When LiScAs2O7 in C2 is calculated with HSE06, the net magnetic moment is 0.00 μB per formula unit. We ran PBEsol on Ti2GaN in P63/mmc and found that its net magnetic moment is 0.00 μB per formula unit. When WCa$_{3}$O$_{6}$ in R3, rhombohedral is calculated with r²SCAN+rVV10, the net magnetic moment is 0.00 μB per formula unit. We ran r2SCAN on Cu$_{3}$RhH in Imma, orthorhombic and found that its net magnetic moment is 0.00 μB per formula unit. When Mn2Rh2S5 in P3m1 is calculated with r²SCAN+U, the net magnetic moment is 0.00 μB per formula unit. We ran BLYP on IrSr$_{4}$O$_{6}$ in R$\bar{3}$c, rhombohedral and found that its net magnetic moment is 1.00 μB per formula unit. When NiBa$_{2}$ in C2/m, monoclinic is calculated with r2SCAN, the net magnetic moment is 0.0 μB per formula unit. We ran HSE06+D3 on CsAl2SbTe2 in P-4m2 and found that its net magnetic moment is 0.00 μB per formula unit. When CsAs in P$\bar{6}$2m, hexagonal is calculated with r²SCAN+rVV10, the net magnetic moment is 0.00 μB per formula unit. When GaTi$_{2}$ in P6$_{3}$/mmc, hexagonal is calculated with r²SCAN+rVV10 (remark: the magnetic order is undecided), the net magnetic moment is 0.6 μB per formula unit. When Sn3SiO4(PO4)2 in P1 is calculated with r2SCAN, the net magnetic moment is 0.00 μB per formula unit. We ran r2SCAN on As$_{2}$CrO$_{6}$ in P$\bar{3}$1m, trigonal (remark: another spin order may be lower) and found that its net magnetic moment is 3.97 μB per formula unit. We ran r²SCAN+D4 on Mo$_{3}$Lu$_{2}$O$_{12}$ in P$\bar{4}$, tetragonal and found that its net magnetic moment is 0.00 μB per formula unit. We ran r²SCAN+U on Ti$_{3}$K$_{2}$Cs$_{2}$F$_{12}$ in C2/m, monoclinic (remark: the magnetic order is undecided) and found that its net magnetic moment is 4.00 μB per formula unit. When BaHfF6 in Fm-3m is calculated with HSE06, the net magnetic moment is 0.00 μB per formula unit. When AlGeS$_{3}$ in R$\bar{3}$, rhombohedral is calculated with r²SCAN+rVV10, the net magnetic moment is 0.00 μB per formula unit. We ran r2SCAN on MgKP in P4/nmm, tetragonal and found that its net magnetic moment is 0.00 μB per formula unit. We ran r2SCAN on Be$_{2}$BaN$_{2}$ in I4/mcm, tetragonal and found that its net magnetic moment is 0.00 μB per formula unit. We ran HSE06 on CaZn2P2 in P-3m1 and found that its net magnetic moment is 0.00 μB per formula unit. When TiSiCSn in R3m, rhombohedral is calculated with rev-vdW-DF2, the net magnetic moment is 0.11 μB per formula unit. When SnIn$_{2}$ZnO$_{6}$ in R3, rhombohedral is calculated with r2SCAN, the net magnetic moment is 0.00 μB per formula unit. When VI$_{2}$ in Pbcn, orthorhombic is calculated with r²SCAN+rVV10, the net magnetic moment is 3.0 μB per formula unit. We ran r2SCAN on Li2Ba2(O2)3 in P-1 and found that its net magnetic moment is 0.00 μB per formula unit. We ran PBEsol on CoFe$_{6}$Si in P4/mmm, tetragonal and found that its net magnetic moment is 14.03 μB per formula unit. When MgSi4C3N2 in I-4m2 is calculated with r²SCAN+rVV10, the net magnetic moment is 0.00 μB per formula unit. We ran optB88-vdW on NiCoFe in P3m1, trigonal (remark: another spin order may be lower) and found that its net magnetic moment is 4.52 μB per formula unit. When V$_{3}$NiNa$_{2}$O$_{10}$ in Pm, monoclinic is calculated with r2SCAN (remark: another spin order may be lower), the net magnetic moment is 2.99 μB per formula unit. We ran LDA on Co$_{5}$Fe in Cmmm, orthorhombic and found that its net magnetic moment is 10.33 μB per formula unit. When MoErN$_{2}$ in Pnma, orthorhombic is calculated with r2SCAN (remark: 4f moments left out), the net magnetic moment is 0.00 μB per formula unit. When Rh$_{3}$Os$_{2}$Ti$_{4}$Li$_{2}$ in I4/mmm, tetragonal is calculated with r²SCAN+rVV10, the net magnetic moment is 0.00 μB per formula unit. We ran r2SCAN on Ba$_{4}$KO$_{4}$ in I4/m, tetragonal (remark: the magnetic order is undecided) and found that its net magnetic moment is 1.0 μB per formula unit. When CoAg$_{2}$ScF$_{7}$ in Imma, orthorhombic is calculated with r2SCAN, the net magnetic moment is 0.00 μB per formula unit.